DFT results

At the r2SCAN level, MoRu4Ga3 (space group I4/mmm) shows a Mo 4d contribution to N(EF) in states per eV per Mo atom of 0.31, a Ru 4d contribution to N(EF) in states per eV per Ru atom of 0.37, a Ga 4s contribution to N(EF) in states per eV per Ga atom of 0.006 and a Ga 4p contribution to N(EF) in states per eV per Ga atom of 0.064.
According to r2SCAN, orthorhombic Pd6Cu2Al (space group Fmmm) has a Pd 4d contribution to N(EF) in states per eV per Pd atom of 0.36, a Cu 3d contribution to N(EF) in states per eV per Cu atom of 0.19 and an Al 3p contribution to N(EF) in states per eV per Al atom of 0.19.